Calculated properties

r2SCAN+rVV10 gives the (110) surface of CdSe<sub>2</sub>Zn (#122) (top layer Se, then CdZn) a vertical relaxation of surface selenium (negative towards the centre of the slab) of 0.17 Å. r2SCAN+rVV10 gives the (0001) surface of 2H-tungsten ditelluride (top layer Te, then W) a vertical relaxation of surface tellurium (negative towards the centre of the slab) of -0.01 Å. r2SCAN+rVV10 predicts that the (20-1) surface of 1T''-niobium ditelluride (top layer Te, then Te and Te) has a vertical relaxation of surface tellurium (negative towards the centre of the slab) of 0.00 Å. DFT-r2SCAN predicts that the (100) surface of F<sub>6</sub>HfPd (#225) (top layer F, then PdHfF<sub>4</sub>) has a vertical relaxation of surface fluorine (negative towards the centre of the slab) of -0.03 Å. r2SCAN+rVV10 predicts that the (100) surface of InP<sub>3</sub>Sr<sub>3</sub> (#62) (top layer P, then Sr) has a vertical relaxation of surface phosphorus (negative towards the centre of the slab) of -0.06 Å. DFT-r2SCAN predicts that the (110) surface of ZrTi7N8 (Fm-3m) (ending in half a plane of Ti4N4 over ZrTi3N4) has a vertical relaxation of surface nitrogen (negative towards the centre of the slab) of -0.15 Å and a vertical relaxation of surface titanium (negative towards the centre of the slab) of -0.27 Å. DFT-r2SCAN gives the (110) surface of Ni2ZnGe (Fm-3m) (ending in Ni2ZnGe over Ni2ZnGe) a vertical relaxation of surface nickel (negative towards the centre of the slab) of -0.12 Å, a vertical relaxation of surface zinc (negative towards the centre of the slab) of 0.19 Å and a vertical relaxation of surface germanium (negative towards the centre of the slab) of 0.09 Å. DFT-r2SCAN predicts that the (10-10) surface of Al<sub>6</sub>OZr<sub>10</sub> (#162) (top layer 2 Al, then 2 Zr) has a vertical relaxation of surface aluminum (negative towards the centre of the slab) of -0.02 Å. r2SCAN+rVV10 gives the (010) surface of SeSn<sub>4</sub>Te<sub>3</sub> (#65) (top layer a half layer of Sn<sub>2</sub>Te<sub>2</sub>, then Sn<sub>2</sub>TeSe) a vertical relaxation of surface tellurium (negative towards the centre of the slab) of -0.06 Å and a vertical relaxation of surface tin (negative towards the centre of the slab) of -0.20 Å. DFT-r2SCAN gives the (110) surface of strontium bismuth niobate (SrBi<sub>2</sub>Nb<sub>2</sub>O<sub>9</sub>) (#36) (top layer O, then O, Bi and NbO) a vertical relaxation of surface oxygen (negative towards the centre of the slab) of -0.35 Å. DFT-r2SCAN predicts that the (100) surface of rock-salt CsF (Fm-3m) (ending in CsF over CsF) has a vertical relaxation of surface fluorine (negative towards the centre of the slab) of -0.08 Å and a vertical relaxation of surface cesium (negative towards the centre of the slab) of 0.00 Å. DFT-r2SCAN gives the (001) surface of As<sub>2</sub>Ni<sub>2</sub>Sr (#139) (top layer a half layer of Sr, then As) a vertical relaxation of surface strontium (negative towards the centre of the slab) of -0.42 Å. DFT-r2SCAN gives the (112) surface of tetragonal indium sulfide (top layer a half layer of InS<sub>2</sub>, then InS<sub>2</sub> and S) a vertical relaxation of surface indium (negative towards the centre of the slab) of -0.34 Å. r2SCAN+U gives the (100) surface of FeO<sub>6</sub>TaTi (#102) (top layer 3 O, then FeTiTa) a vertical relaxation of surface oxygen (negative towards the centre of the slab) of 0.06 Å. DFT-r2SCAN gives the (103) surface of Cr<sub>2</sub>Ge<sub>2</sub>Th (#139) (top layer Cr, then Ge) a vertical relaxation of surface chromium (negative towards the centre of the slab) of -0.26 Å. DFT-r2SCAN predicts that the (11-1) surface of B<sub>3</sub>Ni<sub>4</sub> (#15) (top layer Ni, then 2 Ni) has a vertical relaxation of surface nickel (negative towards the centre of the slab) of -0.09 Å.